DFT results

crystal  space group  theory  remark  result
Fe₂RuCo₃Ni₆  #8  MACE-MPA-0 (machine-learned potential)  -  volume of the unit cell (24 atoms) 272.9 Å³; volume per atom 11.37 Å³
scheelite strontium tungstate  -  PET-OMat-S (machine-learned potential)  -  unit cell volume 368.0 Å³; number of atoms in the cell 24
Pr-123 (Ba₂PrCu₃O₇)  -  CHGNet 0.3.0 (machine-learned potential)  -  unit cell volume 183.5 Å³; number of formula units Z 1
magnesium aluminate spinel  -  LDA  -  cell volume 516.3 Å³; number of formula units Z 8
titanium monoboride  #194  r²SCAN  -  conventional cell volume (8 atoms) 88.32 Å³
Sm₃NiAlO₇  #173  r²SCAN  -  unit cell volume (24 atoms) 303.6 Å³
AgIn  C2/m  PBE  -  cell volume (4 atoms) 87.23 Å³
Cd3SSeTe  Cm  PET-OMat-S (machine-learned potential)  -  cell volume V 366.7 Å³; number of atoms in the cell 12
VCu₆Sn₆  #65  PBE  -  conventional cell volume 475.5 Å³; number of atoms in the cell 26
SrNiF5  C2/c  r²SCAN+U  -  volume of the unit cell (28 atoms) 425.0 Å³
MgNi₂  #227  r²SCAN  -  cell volume V (24 atoms) 306.5 Å³; volume per atom 12.77 Å³
FeCoPd  #107  MACE-MPA-0 (machine-learned potential)  doubtful: it relaxed to a cell whose proportions differ from the given one's by over 8%  cell volume V 78.29 Å³; number of atoms in the cell 6; volume per atom 13.05 Å³
LiZn₂Al  #164  r²SCAN  -  unit cell volume 59.52 Å³; number of atoms in the cell 4
CoNi₃GeSi₃  #6  PBEsol  -  unit cell volume 96.76 Å³; number of formula units Z 1
CaV2(HPO4)(PO4)2  P21/c  r²SCAN+U  -  unit cell volume 828.4 Å³; number of atoms in the cell 76; volume per atom 10.90 Å³
KMgBi  #129  r²SCAN  -  unit-cell volume (Z = 2) 201.4 Å³